Calculated properties

Sc₂NpO₆ (P4₂/mnm) was studied in r2SCAN+U, where its magnetic moment per atom equals 0.00 μ_B/atom. Within r2SCAN+rVV10, Rb₃Ho₃US₈ (R3̄m) is found to have a distance between the nearest uranium and sulfur atoms of 2.72 Å, a distance between the nearest holmium and sulfur atoms of 2.73 Å and a distance between the nearest rubidium and sulfur atoms of 3.32 Å. Bi_Sb in Ca₅Sb₃ (P6₃/mcm) (1 in 12) was studied in LDA (remark: doubtful: it includes the strain energy of another functional's geometry), where its ΔE_sub equals 0.38 eV. N_S (site 8 of 8) in Hf₂ZrTiS₈ (P1) (1 in 16) was studied in r2SCAN+D3(BJ)-ATM (remark: doubtful), where its ΔE_sub equals 1.85 eV. Within r2SCAN+rVV10 with HSE06 band edges, ScGe(001) on a Ca₂Al₂O₅(110) substrate (remark: this method failed a lab check: a barrier's change between two metals on one substrate) is found to have a barrier height ΦBn of 1.98 eV and a barrier height ΦBp of 3.31 eV. Within r²SCAN, Co3Pt (C2/m) is found to have a CIE L* of 84, an a* coordinate in CIELAB color space of 1, a CIELAB b* (+ yellow, − blue) of 1 and a chroma (C*ab) of 2. Within Boltzmann equation in PET-MAD, on a structure that the potential relaxed and DFT didn't, TlPbAl3SiO8 (Pc) (temperature: 300) is found to have an off-diagonal fraction κOD/κL at 300 K (phonon Boltzmann transport, MLFF) of 49.87 %, a four-phonon scattering fraction for heat-carrying phonons at 300 K (BTE, MLIP) of 20.3 %, a κ-weighted median phonon MFP (MLIP, BTE, 300 K) of 1.1 nm, a κL along a at 300 K (MLIP, BTE) of 1.40 W/mK, a lattice thermal conductivity κb at 300 K from BTE calculations with an ML potential of 1.35 W/mK and a c-axis κ_lat at 300 K from Boltzmann transport with a machine-learned force field of 1.15 W/mK. Within r2SCAN+rVV10, C12H19BiN2O4S (Pc) is found to have a Vzz(Bi) of -151 ×10²¹ V/m², a Bi-site field-gradient asymmetry parameter of 0.23, an absolute value of eQV_zz/h at the bismuth nucleus of 1541 MHz, a Bi NQR frequency ν_NQR (highest line) of 256 MHz, a Vzz(S) of -3.32 ×10²¹ V/m² and a S-site field-gradient asymmetry parameter of 0.78.